{"formula": "Ge2K3Nb3O13", "sg": "P-62m, #189", "xc": "r2SCAN", "conduction-band density-of-states effective mass [m_0]": 5.1, "effective DOS N_c (T = 300 K) [per cm³]": 2.8e+20, "energy separation to the next conduction band [eV]": 0.14, "m_h* [m_0]": 8.8, "m*_DOS,h [m_0]": 15, "effective density of states for holes at T = 300 K [per cm³]": 1.4e+21}
{"formula": "Al4O11Y4", "sg": "Pm, #6", "xc": "r2SCAN", "conduction-band density-of-states effective mass [m_0]": 2.7, "effective DOS N_c (T = 300 K) [per cm³]": 1.1e+20, "energy separation to the next conduction band [eV]": 0.71, "m_h* [m_0]": 1.2, "m*_DOS,h [m_0]": 1.2, "effective density of states for holes at T = 300 K [per cm³]": 3.5e+19}
{"formula": "CeLi2Na2O4", "sg": "C2/m, #12", "xc": "r2SCAN", "conduction-band density-of-states effective mass [m_0]": 20, "effective DOS N_c (T = 300 K) [per cm³]": 2.3e+21, "energy separation to the next conduction band [eV]": 0.19, "m_h* [m_0]": 4.3, "m*_DOS,h [m_0]": 7.0, "effective density of states for holes at T = 300 K [per cm³]": 4.6e+20}
{"formula": "Mg4Sb2O9", "sg": "P-3c1", "xc": "r2SCAN", "conduction-band density-of-states effective mass [m_0]": 0.38, "effective DOS N_c (T = 300 K) [per cm³]": 5.9e+18, "energy separation to the next conduction band [eV]": 0.77, "m_h* [m_0]": 4.0, "m*_DOS,h [m_0]": 9.6, "effective density of states for holes at T = 300 K [per cm³]": 7.4e+20}
{"formula": "FrLiZnSe2", "sg": "I-4m2", "xc": "r²SCAN+rVV10", "conduction-band density-of-states effective mass [m_0]": 0.19, "effective DOS N_c (T = 300 K) [per cm³]": 2.1e+18, "energy separation to the next conduction band [eV]": 1.36, "m_h* [m_0]": 1.3, "m*_DOS,h [m_0]": 2.5, "effective density of states for holes at T = 300 K [per cm³]": 9.7e+19}
{"formula": "Er3Li4Se8Sm", "sg": "R-3m, #166", "xc": "r2SCAN", "conduction-band density-of-states effective mass [m_0]": 0.95, "effective DOS N_c (T = 300 K) [per cm³]": 2.3e+19, "energy separation to the next conduction band [eV]": 0.00, "m_h* [m_0]": 0.77, "m*_DOS,h [m_0]": 2.2, "effective density of states for holes at T = 300 K [per cm³]": 8e+19}
{"formula": "Na4O8RuSc3", "sg": "R-3m, #166", "xc": "r2SCAN", "conduction-band density-of-states effective mass [m_0]": 9.4, "effective DOS N_c (T = 300 K) [per cm³]": 7.2e+20, "energy offset of the next same-spin conduction band [eV]": 1.40, "m_h* [m_0]": 4.2, "m*_DOS,h [m_0]": 4.5, "effective density of states for holes at T = 300 K [per cm³]": 2.4e+20}
{"formula": "CsS3Ta", "sg": "Pnma, #62", "xc": "r²SCAN+rVV10", "conduction-band density-of-states effective mass [m_0]": 2.6, "effective DOS N_c (T = 300 K) [per cm³]": 1e+20, "energy separation to the next conduction band [eV]": 0.00, "m_h* [m_0]": 2.5, "m*_DOS,h [m_0]": 3.9, "effective density of states for holes at T = 300 K [per cm³]": 1.9e+20}
{"formula": "I6SnTh", "sg": "P-31c, #163", "xc": "r²SCAN+rVV10", "conduction-band density-of-states effective mass [m_0]": 2.1, "effective DOS N_c (T = 300 K) [per cm³]": 7.8e+19, "energy separation to the next conduction band [eV]": 0.10, "m_h* [m_0]": 0.47, "m*_DOS,h [m_0]": 0.44, "effective density of states for holes at T = 300 K [per cm³]": 7.4e+18}
{"formula": "Rb4U3SnO12", "sg": "Im-3m", "xc": "r2SCAN", "conduction-band density-of-states effective mass [m_0]": 21, "effective DOS N_c (T = 300 K) [per cm³]": 2.4e+21, "energy separation to the next conduction band [eV]": 0.00, "m_h* [m_0]": 43, "m*_DOS,h [m_0]": 13, "effective density of states for holes at T = 300 K [per cm³]": 1.1e+21}
{"formula": "Cl2FRbSn", "sg": "P2_1/m, #11", "xc": "r²SCAN+rVV10", "conduction-band density-of-states effective mass [m_0]": 0.82, "effective DOS N_c (T = 300 K) [per cm³]": 1.9e+19, "energy separation to the next conduction band [eV]": 0.51, "m_h* [m_0]": 1.7, "m*_DOS,h [m_0]": 3.7, "effective density of states for holes at T = 300 K [per cm³]": 1.8e+20}
{"formula": "Am2O5Ra3Te", "sg": "Pmmm, #47", "xc": "r2SCAN", "conduction-band density-of-states effective mass [m_0]": 4.7, "effective DOS N_c (T = 300 K) [per cm³]": 2.5e+20, "energy offset of the next same-spin conduction band [eV]": 0.08, "m_h* [m_0]": 10, "m*_DOS,h [m_0]": 14, "effective density of states for holes at T = 300 K [per cm³]": 1.4e+21}
{"formula": "Hf3O8Si", "sg": "I-42m, #121", "xc": "r2SCAN", "conduction-band density-of-states effective mass [m_0]": 3.2, "effective DOS N_c (T = 300 K) [per cm³]": 1.4e+20, "energy separation to the next conduction band [eV]": 0.00, "m_h* [m_0]": 2.9, "m*_DOS,h [m_0]": 4.7, "effective density of states for holes at T = 300 K [per cm³]": 2.5e+20}
{"formula": "C12H18N4", "sg": "P21/c", "xc": "r²SCAN+rVV10", "conduction-band density-of-states effective mass [m_0]": 7.5, "effective DOS N_c (T = 300 K) [per cm³]": 5.2e+20, "energy separation to the next conduction band [eV]": 0.00, "m_h* [m_0]": 8.0, "m*_DOS,h [m_0]": 9.1, "effective density of states for holes at T = 300 K [per cm³]": 6.9e+20}
{"formula": "N12Rb2Zn", "sg": "Pca2_1, #29", "xc": "r2SCAN", "conduction-band density-of-states effective mass [m_0]": 7.9, "effective DOS N_c (T = 300 K) [per cm³]": 5.6e+20, "energy separation to the next conduction band [eV]": 0.00, "m_h* [m_0]": 25, "m*_DOS,h [m_0]": 14, "effective density of states for holes at T = 300 K [per cm³]": 1.3e+21}
{"formula": "Ho6O12W", "sg": "R-3, #148", "xc": "r2SCAN", "conduction-band density-of-states effective mass [m_0]": 12, "effective DOS N_c (T = 300 K) [per cm³]": 1e+21, "energy separation to the next conduction band [eV]": 0.07, "m_h* [m_0]": 3.4, "m*_DOS,h [m_0]": 11, "effective density of states for holes at T = 300 K [per cm³]": 9.1e+20}
{"formula": "RbFeBr3", "sg": "P-1", "xc": "r²SCAN+U+rVV10", "conduction-band density-of-states effective mass [m_0]": 15, "effective DOS N_c (T = 300 K) [per cm³]": 1.4e+21, "energy offset of the next same-spin conduction band [eV]": 0.00, "m*_DOS,h [m_0]": 26, "effective density of states for holes at T = 300 K [per cm³]": 3.3e+21, "separation of the two highest valence bands in the VBM spin channel [eV]": 0.00}
{"formula": "BrInS", "sg": "P3m1, #156", "xc": "r²SCAN+rVV10", "conduction-band density-of-states effective mass [m_0]": 0.60, "effective DOS N_c (T = 300 K) [per cm³]": 1.2e+19, "energy separation to the next conduction band [eV]": 2.20, "m_h* [m_0]": 1.2, "m*_DOS,h [m_0]": 4.0, "effective density of states for holes at T = 300 K [per cm³]": 2e+20}
{"formula": "C15H7NO3", "sg": "P21", "xc": "r²SCAN+rVV10", "conduction-band density-of-states effective mass [m_0]": 4.5, "effective DOS N_c (T = 300 K) [per cm³]": 2.4e+20, "energy separation to the next conduction band [eV]": 0.00, "m_h* [m_0]": 6.3, "m*_DOS,h [m_0]": 9.6, "effective density of states for holes at T = 300 K [per cm³]": 7.4e+20}
{"formula": "BBa2FN2", "sg": "Pnma, #62", "xc": "r2SCAN", "conduction-band density-of-states effective mass [m_0]": 1.0, "effective DOS N_c (T = 300 K) [per cm³]": 2.7e+19, "energy separation to the next conduction band [eV]": 0.00, "m_h* [m_0]": 1.7, "m*_DOS,h [m_0]": 2.4, "effective density of states for holes at T = 300 K [per cm³]": 9.4e+19}
{"formula": "ClNNd2O", "sg": "P3m1, #156", "xc": "r2SCAN", "conduction-band density-of-states effective mass [m_0]": 0.86, "effective DOS N_c (T = 300 K) [per cm³]": 2e+19, "energy separation to the next conduction band [eV]": 1.69, "m_h* [m_0]": 4.2, "m*_DOS,h [m_0]": 16, "effective density of states for holes at T = 300 K [per cm³]": 1.7e+21}
{"formula": "C16H12Cu2HgI4N2S", "sg": "C2/c, #15", "xc": "r²SCAN+rVV10", "conduction-band density-of-states effective mass [m_0]": 0.64, "effective DOS N_c (T = 300 K) [per cm³]": 1.3e+19, "energy separation to the next conduction band [eV]": 0.17, "m_h* [m_0]": 21, "m*_DOS,h [m_0]": 11, "effective density of states for holes at T = 300 K [per cm³]": 9.4e+20}
{"formula": "SSeTc", "sg": "F-43m, #216", "xc": "r2SCAN", "conduction-band density-of-states effective mass [m_0]": 0.87, "effective DOS N_c (T = 300 K) [per cm³]": 2e+19, "energy separation to the next conduction band [eV]": 0.39, "m_h* [m_0]": 0.53, "m*_DOS,h [m_0]": 1.1, "effective density of states for holes at T = 300 K [per cm³]": 2.8e+19}
{"formula": "As2La", "sg": "Cc, #9", "xc": "r2SCAN", "conduction-band density-of-states effective mass [m_0]": 0.61, "effective DOS N_c (T = 300 K) [per cm³]": 1.2e+19, "energy separation to the next conduction band [eV]": 0.03, "m_h* [m_0]": 0.97, "m*_DOS,h [m_0]": 0.89, "effective density of states for holes at T = 300 K [per cm³]": 2.1e+19}
{"formula": "C15H11ClO", "sg": "P-1", "xc": "r²SCAN+rVV10", "conduction-band density-of-states effective mass [m_0]": 6.5, "effective DOS N_c (T = 300 K) [per cm³]": 4.1e+20, "energy separation to the next conduction band [eV]": 0.43, "m_h* [m_0]": 9.5, "m*_DOS,h [m_0]": 8.0, "effective density of states for holes at T = 300 K [per cm³]": 5.7e+20}
{"formula": "C14H14IN3O3S", "sg": "P-1, #2", "xc": "r²SCAN+rVV10", "conduction-band density-of-states effective mass [m_0]": 12, "effective DOS N_c (T = 300 K) [per cm³]": 1.1e+21, "energy separation to the next conduction band [eV]": 0.03, "m_h* [m_0]": 9.0, "m*_DOS,h [m_0]": 6.7, "effective density of states for holes at T = 300 K [per cm³]": 4.3e+20}
{"formula": "rock-salt BrTl", "xc": "r²SCAN+rVV10", "conduction-band density-of-states effective mass [m_0]": 0.80, "effective DOS N_c (T = 300 K) [per cm³]": 1.8e+19, "energy separation to the next conduction band [eV]": 2.09, "m_h* [m_0]": 0.42, "m*_DOS,h [m_0]": 1.0, "effective density of states for holes at T = 300 K [per cm³]": 2.6e+19, "observed": "BrTl (cubic, Pm-3m): hole mass = 0.7 m_e (polaron)"}
{"formula": "Cl8Na2NpSr", "sg": "P2/m, #10", "xc": "r²SCAN+rVV10", "conduction-band density-of-states effective mass [m_0]": 13, "effective DOS N_c (T = 300 K) [per cm³]": 1.2e+21, "energy offset of the next same-spin conduction band [eV]": 0.00, "ΔE from CBM to opposite-spin CBM [eV]": 0.52, "m_h* [m_0]": 7.6, "m*_DOS,h [m_0]": 11}
{"formula": "C12H14Cl2O4", "sg": "C2/c", "xc": "r²SCAN+rVV10", "conduction-band density-of-states effective mass [m_0]": 13, "effective DOS N_c (T = 300 K) [per cm³]": 1.2e+21, "energy separation to the next conduction band [eV]": 0.01, "m_h* [m_0]": 14, "m*_DOS,h [m_0]": 12, "effective density of states for holes at T = 300 K [per cm³]": 9.8e+20}
{"formula": "BeH3Li", "sg": "P-1, #2", "xc": "r2SCAN", "conduction-band density-of-states effective mass [m_0]": 2.1, "effective DOS N_c (T = 300 K) [per cm³]": 7.6e+19, "energy separation to the next conduction band [eV]": 0.31, "m_h* [m_0]": 1.8, "m*_DOS,h [m_0]": 5.3, "effective density of states for holes at T = 300 K [per cm³]": 3.1e+20}
{"formula": "Br8KLa2Li", "sg": "P2/m, #10", "xc": "r²SCAN+rVV10", "conduction-band density-of-states effective mass [m_0]": 17, "effective DOS N_c (T = 300 K) [per cm³]": 1.8e+21, "energy separation to the next conduction band [eV]": 0.07, "m_h* [m_0]": 3.9, "m*_DOS,h [m_0]": 7.4, "effective density of states for holes at T = 300 K [per cm³]": 5e+20}
{"formula": "Li2Na3O6Tc", "sg": "C2/m, #12", "xc": "r2SCAN", "conduction-band density-of-states effective mass [m_0]": 3.8, "effective DOS N_c (T = 300 K) [per cm³]": 1.9e+20, "energy separation to the next conduction band [eV]": 0.17, "m_h* [m_0]": 4.4, "m*_DOS,h [m_0]": 11, "effective density of states for holes at T = 300 K [per cm³]": 9.4e+20}